1. tetragonal Sc4AlN4 (I4/mmm): PBEsol total magnetic moment per formula unit 0.00 μB
2. CuZn2GaS4 (I-42m): r2SCAN+rVV10 total magnetic moment per formula unit 0.00 μB
3. Tl3MnF6 (R-3): PBE+U (remark: another spin order may be lower) total magnetic moment per formula unit 4.0 μB
4. Zr6CoAl2 (P-62m): r2SCAN (remark: the magnetic order is undecided) total magnetic moment per formula unit 1.22 μB
5. stannite-type CuMn2InSe4 (I-42m): LC-ωPBE total magnetic moment per formula unit 0.00 μB
6. tetragonal Rb2CrF5 (P4/mmm): HSE03 total magnetic moment per formula unit 0.00 μB
7. NiAs-type CrTe (P63/mmc): PBEsol+SOC total magnetic moment per formula unit 3.41 μB
8. tetragonal Tl2La2Ti3O10 (I4/mmm): r2SCAN total magnetic moment per formula unit 0.00 μB
9. EuRhIn (Pnma): r2SCAN total magnetic moment per formula unit 7.0 μB
10. tetragonal Sr2FeVO6 (P4/mmm): PBEsol (remark: other calculations of this phase find no net moment) total magnetic moment per formula unit 3.01 μB
11. Mo3Rh4 (Immm): r2SCAN total magnetic moment per formula unit 0.00 μB
12. monoclinic C18H19I2FeN6O3S2 (Cc): RS-DDH (remark: another spin order may be lower) total magnetic moment per formula unit 5.00 μB
13. trigonal V2SSeTe2 (P3m1): LDA (remark: another spin order may be lower) total magnetic moment per formula unit 1.64 μB
14. orthorhombic Ti2FeCo2 (Immm): vdW-DF2 (remark: another spin order may be lower) total magnetic moment per formula unit 1.01 μB
15. monoclinic Cs3PO4 (Cc): PBE total magnetic moment per formula unit 0.00 μB
16. monoclinic Li2CrTcO4 (Cm): r2SCAN+rVV10 total magnetic moment per formula unit 1.00 μB
17. trigonal Lu5BiPtSn5O21 (P-3m1): r2SCAN total magnetic moment per formula unit 0.00 μB
18. cubic La4PdTl12 (Im-3m): r2SCAN total magnetic moment per formula unit 0.00 μB
19. Sm2SbN (P4/nmm): r2SCAN (remark: 4f moments left out) total magnetic moment per formula unit 0.00 μB
20. orthorhombic YFe6In6 (Immm): r2SCAN total magnetic moment per formula unit 15.3 μB
21. CuAl2-type FeGe2: r2SCAN (remark: other calculations of this phase find no net moment) total magnetic moment per formula unit 1.69 μB
22. orthorhombic Pb3Se2S (Cmcm): r2SCAN+rVV10 total magnetic moment per formula unit 0.00 μB
23. HfNi2Pt (P4/mmm): r2SCAN total magnetic moment per formula unit 0.00 μB
24. stannite-type Cu2ZnSiTe4: r2SCAN+rVV10 total magnetic moment per formula unit 0.00 μB